First-principles data

According to HSE06, rhombohedral CdMn3Se2Te2 (R3m) (under an applied pressure of 1.5 GPa) (remark: not the ground state; doubtful) has a calculated energy band gap of 0.94 eV.

According to r2SCAN+rVV10, P-1 HfZrO4(001) [baddeleyite (001)] on C2/c BiVO4(010) has a work per unit area to separate the interface into two free surfaces of 2.28 J/m², a minimum distance across the interface d_min of 2.20 Å and an interfacial dipole of -0.0998 eV.

According to HSE06, Sc substituting for Hg in zinc-blende HgSe (F-43m) (1 in 16) has a calculated E_gap (HOMO-LUMO) of 0.000 eV.

At the r2SCAN+rVV10 level, a TiAl3-type NbGa3 (101)/orthorhombic calcium bromide (010) junction shows a minimum distance across the interface d_min of 2.61 Å and an interfacial dipole of -0.28 eV.